First-principles data

barium uranium vanadium oxide Ba2UVO6 [Fm-3m] by r2SCAN → cell volume (40 atoms) 584.0 Å³
intermetallic Nb2W [P-3m1] by PBEsol → cell volume (3 atoms) 50.21 Å³, volume per atom 16.74 Å³
lead zinc sulfide PbZnS2 [P3m1] by LDA → volume of the unit cell 240.7 Å³, number of formula units Z 3, volume per atom 20.06 Å³
Ga4AsN3 [P-43m] by PBEsol → unit cell volume 110.5 Å³, number of formula units Z 1
orthorhombic perovskite CaCoO3 [Pnma] by r2SCAN → unit-cell volume (20 atoms) 210.6 Å³, volume per atom 10.53 Å³
AsP7S12 [P1] by r2SCAN+D3(BJ) → cell volume V 453.8 Å³, number of atoms in the cell 20
tantalum silicide TaSi [Immm] by AM05 → volume of the conventional unit cell 128.4 Å³, number of formula units Z 4
In4AsP3 [P-43m] by PBE → volume of the unit cell 219.3 Å³, number of formula units Z 1
intermetallic Rh2CoSn [I4/mmm] by r2SCAN → unit cell volume 117.6 Å³, number of formula units Z 2
iron platinum boride Fe3PtB2 [Fmm2] by PET-OMat-S (machine-learned potential) → cell volume V (Z = 4) 240.9 Å³
intermetallic CoAgAl2 [P4/mmm] by PBEsol → volume of the unit cell (4 atoms) 54.36 Å³
ordered Cd0.5Hg0.25Zn0.25Te [R3m] by PBEsol → unit-cell volume (hexagonal axes) 783.3 Å³, number of atoms in the cell 24
Pb4SbBiO [I4mm] by PBEsol → unit cell volume (Z = 2) 395.1 Å³
arsenopyrite-type RhP2 [P21/c] by HSE06 → unit cell volume 176.9 Å³, number of formula units Z 4
indium gallium oxide InGaO2 [R3m] by rev-vdW-DF2 → unit cell volume (hexagonal axes) 195.3 Å³, number of formula units Z 3
GaGeSbO6 [P42nm] by r2SCAN → unit cell volume 184.3 Å³, number of formula units Z 2
lanthanum iron bismuth oxide LaFe2BiO6 [R-3] by PET-OMat-S (machine-learned potential) (remark: not the ground state) → cell volume (hexagonal axes) 462.4 Å³, number of atoms in the cell 30
Ba4ZrSnO8 [C2/m] by WC → conventional cell volume 463.2 Å³, number of formula units Z 2
zirconium platinum nickel silicide Zr3Pt2NiSi3 [Imm2] by PET-OMat-S (machine-learned potential) → unit cell volume 328.0 Å³, number of atoms in the cell 18
CaO2H2 [Pnma] by PBE → conventional cell volume (20 atoms) 219.0 Å³
B2 AlNi by PBE → conventional cell volume 24.21 Å³, number of atoms in the cell 2
Ga4P3As [Amm2] by LDA → conventional cell volume 327.0 Å³, number of atoms in the cell 16
intermetallic RhAl5 [P4/mmm] by r2SCAN → volume of the unit cell (Z = 1) 91.06 Å³
thallium cerium scandium selenide Tl2CeScSe4 [P2/m] by r2SCAN+rVV10 → cell volume 226.6 Å³, number of atoms in the cell 8
UO2 [Fm-3m] by optB86b-vdW → volume of the conventional unit cell 157.0 Å³, number of formula units Z 4
Rb2UPo3 [C2/m] by r2SCAN+rVV10 → unit-cell volume (24 atoms) 1028 Å³
intermetallic Co2Cu2Ni3 [P-1] by r2SCAN → cell volume 75.96 Å³, number of formula units Z 1
potassium lanthanum titanium oxide KLaTi2O6 [R3] by r2SCAN → cell volume V (hexagonal axes, Z = 3) 359.1 Å³
Zr8C3N2 [R-3m] by r2SCAN → unit cell volume (hexagonal axes) 606.1 Å³, number of atoms in the cell 39, volume per atom 15.54 Å³
intermetallic TiNb3Ga4 [Pmm2] by PBEsol → conventional cell volume (Z = 1) 128.6 Å³, volume per atom 16.08 Å³
Zr2OsPd2Cd2 [I4/mmm] by r2SCAN → unit-cell volume (14 atoms) 254.4 Å³
intermetallic LaSn [P21/m] by vdW-DF3-opt1 → conventional cell volume (Z = 2) 124.2 Å³